Nb10Si6C in P-31m by r2SCAN => resistivity at room temperature with current parallel to a 47 micro-ohm cm, c-axis resistivity at room temperature 46 micro-ohm cm